Within r²SCAN+rVV10 shifted to the HSE06 gap, H₂Se (Pbcm) is found to have a RI (long-wavelength limit) of 1.89, a high-frequency relative permittivity of 3.56, a refractive index at 589 nm of 1.95, a birefringence Δn at long wavelengths of 0.047, a double refraction for 589 nm light of 0.065 and an Abbe number of 22.
Within r²SCAN shifted to the HSE06 gap, NiGa₂S₄ (C2) is found to have a RI (long-wavelength limit) of 2.39, a high-frequency relative permittivity of 5.73, a refractive index at 589 nm of 2.57, a birefringence Δn at long wavelengths of 0.117, a double refraction for 589 nm light of 0.182 and a photon energy hν at the 1 per micron onset of direct absorption of 2.47 eV.
Li₃ReH₈ (I-42m) was studied in r²SCAN shifted to the HSE06 gap, where its RI (long-wavelength limit) equals 2.01, its high-frequency relative permittivity equals 4.02, its refractive index at 589 nm equals 2.05, its birefringence Δn at long wavelengths equals 0.035, its double refraction for 589 nm light equals 0.035 and its Abbe number equals 32.
EuSnF₇ (P2₁) was studied in r²SCAN shifted to the HSE06 gap, where its RI (long-wavelength limit) equals 1.42, its high-frequency relative permittivity equals 2.01, its refractive index at 589 nm equals 1.42, its birefringence Δn at long wavelengths equals 0.018, its double refraction for 589 nm light equals 0.020 and its Abbe number equals 99.